DFT results

Within MACE-MPA-0 (machine-learned potential), LaSnO [P4/nmm] is found to have a unit cell volume (Z = 2) of 138.3 Å³ and a volume per atom of 23.06 Å³. La2Co2SnGeC [Cm] was studied in r2SCAN, where its unit cell volume equals 274.1 Å³, its number of formula units Z equals 2 and its volume per atom equals 19.58 Å³. barium samarium manganese oxide (BaSmMn2O5) [P4/nmm] was studied in HSE06, where its unit cell volume (18 atoms) equals 240.1 Å³. Within r2SCAN, Ba2CuAgSb2 [P-6m2] is found to have a unit cell volume of 183.9 Å³, a number of formula units Z of 1 and a volume per atom of 30.66 Å³. K2CdGeO4 [I-4] was studied in BEEF-vdW, where its unit cell volume (Z = 2) equals 284.8 Å³. Ac2Lu2Te3S3 [Cm] was studied in r2SCAN, where its unit cell volume equals 592.2 Å³ and its number of formula units Z equals 2. Within PBE, bismuth antimonate (BiSbO4) [P-4m2] is found to have a unit cell volume (6 atoms) of 79.74 Å³. scandium(III) chloride (ScCl3) [P63/m] was studied in r2SCAN+D4, where its unit cell volume (8 atoms) equals 215.9 Å³.